Computed values

* orthorhombic CaSF [Cmce]: r²SCAN me* along c 0.41 m_0, conduction-band effective mass along b 0.42 m_0, electron effective mass along a 36 m_0
* tetragonal NbVO5 [P4/nmm]: HSE06 theoretical minimum direct band gap 3.08 eV
* non-crystalline Se-Ge-Si (39 at.% Ge and 17 at.% Si, balance Se): r2SCAN+rVV10 (remark: a learned potential made the glass) phonon heat capacity Cv(500 K) in the harmonic approximation 0.356 J/g·K, phonon heat capacity Cv(600 K) in the harmonic approximation 0.360 J/g·K
* tetragonal ScGeSe(001) surface [P4/nmm], Se-terminated, with Sc beneath: r²SCAN mean of the two principal surface stresses (tension positive) 2.9 N/m